We ran DFT (r2SCAN) on tungsten digermanide (WGe2) in I4/mmm, no. 139 (biaxially strained by -2.4% in the (110) plane) and found that its V/N is 14.5 Å³ per atom.
We ran r2SCAN with HSE06 band edges on Sn on S's site in SrSnS3 in Pnma (site 4c at 0.47 0.25 0.1, in the growth that favours it most) (remark: further charges may be stable) and found that its energy of formation for net charge +4 with the electron chemical potential at the VBM is -0.67 eV, its energy of formation for net charge +3 with the electron chemical potential at the VBM is 0.06 eV, its energy of formation for net charge +2 with the electron chemical potential at the VBM is 0.71 eV, its energy of formation for net charge +1 with the electron chemical potential at the VBM is 1.62 eV and its energy of formation for net charge -1 with the electron chemical potential at the VBM is 4.24 eV.
We ran DFT (r2SCAN) on Sr2RhHfO6 in Fm-3m, no. 225 and found that its heat of formation is -2.74 eV/atom.
We ran DFT (r2SCAN) on RbNd2CuS4 in Cmcm, no. 63 (at a temperature of 300 K) and found that its phonon thermal conductivity is 2.3 W/m-K, its κ_L (isotopically pure) is 2.3 W/m-K, its lattice thermal conductivity at a grain size of 100 nm is 1.6 W/m-K, its thermal diffusivity α (lattice only) is 1.5 mm²/s, its volumetric specific heat at constant volume is 1.54 MJ/(m³ K) and its heat-capacity-weighted anharmonic linewidth (% of frequency) is 2.6.
We ran DFT (r2SCAN) on Ca2MgCu4Ga3 in P-4m2, no. 115 and found that its B_0 is 71 GPa.
When NaLuSe2 in R-3m is calculated with r2SCAN+rVV10, the V/N is 24.1 Å³ per atom.
We ran DFT (r2SCAN) on InGa2AlSb4 in I-4, no. 82 ([110] axis strained uniaxially by +3%) and found that its lowest zone-centre optic mode frequency (negative when imaginary) is 56.22 cm⁻¹.
When VCr2Ge in Ama2, no. 40 is calculated with DFT (r2SCAN) (remark: metallic, and in good metals electrons carry most of the heat), the ratio of bulk modulus to shear modulus is 0.98, the longitudinal sound velocity v_L is 6.14 km s⁻¹, the v_t is 4.04 km s⁻¹, the average sound velocity is 4.42 km s⁻¹, the T_D is 566 K and the minimum lattice thermal conductivity is 1.5 W/m-K.
When KTl2WCl8 in P2/m, no. 10 is calculated with r2SCAN+U+rVV10, the average partial charge on potassium by Bader partitioning is 0.88 e, the average partial charge on thallium by Bader partitioning is 0.77 e, the average partial charge on tungsten by Bader partitioning is 2.32 e and the average partial charge on chlorine by Bader partitioning is -0.59 e.
When BaLaB12 in Fm-3m, no. 225 is calculated with DFT (r2SCAN), the partial DOS of Ba 5d states at E_F per eV and Ba atom is 0.11, the partial DOS of La 5d states at E_F per eV and La atom is 0.30, the partial DOS of La 4f states at E_F per eV and La atom is 0.091 and the partial DOS of B 2p states at E_F per eV and B atom is 0.041.
When chalcopyrite CuInSe2 in I-42d (+1.6% biaxial strain in the (110) plane) is calculated with DFT (PBEsol), the lowest zone-centre optic mode frequency (negative when imaginary) is 58.35 cm⁻¹.
We ran r2SCAN+rVV10 on V3Fe in Pm-3n (-1.5% biaxial strain in the (001) plane) and found that its DOS within ~0.2 eV of E_F is 0.741 states/eV per atom, its E(ε) − E(0) is 8.747 meV/atom and its average in-plane normal stress (+ tensile, − compressive) is -7.899 GPa.
When Cu6Au5Si in Immm is calculated with DFT (r2SCAN), the per-atom electron population of the occupied Cu(3d) states is 9.8, the E_F-referenced center of mass of the occupied Cu 3d partial DOS is -2.97 eV, the per-atom electron population of the occupied Au(5d) states is 9.8, the E_F-referenced center of mass of the occupied Au 5d partial DOS is -4.78 eV, the per-atom electron population of the occupied Si(3p) states is 3.4 and the E_F-referenced center of mass of the occupied Si 3p partial DOS is -4.38 eV.
When H in an interstitial position in Cd3ZnS4 in P-43m, no. 215 (in the growth limit that most favours this defect) is calculated with r2SCAN with HSE06 band edges, the formation energy with the Fermi level at midgap is 1.27 eV.
When niobium oxide tribromide (NbOBr3) in P-421m, no. 113 is calculated with r2SCAN and r2SCAN+rVV10 (remark: signs depend on the cell's orientation), the electronic contribution to the Pockels coefficient r63 is -0.04 pm/V and the electronic contribution to the Pockels coefficient r41 is -0.04 pm/V.
When L12 CrPd3 is calculated with rSCAN (remark: not the ground state), the heat of formation is -0.13 eV/atom.
When Ag2Cu2AlInGa2Se4Te4 in C2, no. 5 (biaxially strained by +2% in the (100) plane) is calculated with CHGNet 0.3.0 (machine-learned potential), the V/N is 27.6 Å³ per atom.
We ran r2SCAN+rVV10 on Cs2Sc2PaS6 in C2/m, no. 12 and found that its VB effective density of states at 300 K is 7.3e+20 cm^-3, its energy offset ΔE to the next same-spin valence band is 2.31 eV and its energy separation between the spin-up and spin-down valence-band maxima is 2.23 eV.
We ran PET-OMat-S (machine-learned potential) on Cr6FePd5 in Immm, no. 71 and found that its B_0 is 152 GPa.
We ran DFT (r2SCAN) on YNi4In in Cmmm and found that its DOS at E_F is 0.63 per eV per atom.
When RbNa2TiF6 in Pnnm, no. 58 is calculated with r2SCAN+U, the m_h* (∥ a) is 31 m_0.
We ran DFT (r2SCAN) on CuPt-ordered GaAlAs2 in R3m (remark: signs depend on the cell's orientation) and found that its electronic contribution to the Pockels coefficient r22 is 2.16 pm/V, its electronic contribution to the Pockels coefficient r33 is -2.29 pm/V, its electronic contribution to the Pockels coefficient r13 is 1.44 pm/V and its electronic contribution to the Pockels coefficient r51 is 1.47 pm/V.
When C4H14Ga2N2Se5 in C2/c is calculated with hybrid DFT (HSE06), the calculated min. direct gap is 2.70 eV and the bandgap calculated with spin–orbit coupling (SOC) is 2.66 eV.
We ran DFT (r2SCAN) on HfRu3Al2 in P4/mmm, no. 123 and found that its Drude plasma frequency is 5.67 eV, its RMS Fermi velocity is 5.28 ×10⁵ m/s, its electrical resistivity times electron MFP is 9.53 ×10⁻¹⁶ Ω m², its smallest intraband plasma frequency is 5.26 eV, its largest principal plasma frequency is 5.86 eV and its ρ × λ (best axis) is 9.27 ×10⁻¹⁶ Ω m².